Computed values

* Co2VSi (Fm-3m): r2SCAN unit cell volume 178.6 Å³, number of formula units Z 4
* Pb₂GeSiP₄ (I-4): PBEsol unit cell volume 357.2 Å³, number of formula units Z 2, volume per atom 22.33 Å³
* TaTi₄Mg₁₀CO₉N₅ (P3m1): r2SCAN unit cell volume 285.9 Å³, number of atoms in the cell 30
* Se (Pm-3m): rev-vdW-DF2 unit cell volume 22.84 Å³, number of atoms in the cell 1
* ruthenium monoboride (P6₃/mmc): PBEsol unit cell volume (Z = 2) 39.96 Å³
* Pd₂ZrLi (P6₃/mmc): HSE06 unit cell volume 132.5 Å³, number of atoms in the cell 8, volume per atom 16.56 Å³
* LaPtSn (P-6m2): LAK unit cell volume 78.61 Å³, number of atoms in the cell 3
* IrBa₃O₆ (C2/m): HSE06 unit cell volume 334.9 Å³, number of formula units Z 2, volume per atom 16.75 Å³
* TaSeCl (C2/m): vdW-DF-cx unit cell volume (12 atoms) 258.7 Å³
* Ga₂ScYN₄ (P4/mmm): rVV10 unit cell volume 97.02 Å³, number of formula units Z 1, volume per atom 12.13 Å³
* PaSr₂N₃ (Fddd): r2SCAN unit cell volume (96 atoms) 1661 Å³, volume per atom 17.30 Å³
* Fe₃Mn₃HfSi₄Ge₂ (P1): PET-OMat-S (machine-learned potential) (remark: not the ground state) unit cell volume 168.4 Å³, number of atoms in the cell 13